With r²SCAN, we obtain for CdBeTe₂ (space group Pna2₁) a magnetic moment per formula unit of 0.00 μB.
Calculations on La₃Ru₄Ge₄ (space group I4/mmm) with r²SCAN yield a magnetic moment per formula unit of 0.00 μB.
With GGA-PBE, we obtain for PdAg₂Au (space group P4/mmm) a magnetic moment per formula unit of 0.00 μB.
With r²SCAN, we obtain for Mg₂Ni₂In (space group P4/mbm) a magnetic moment per formula unit of 0.00 μB.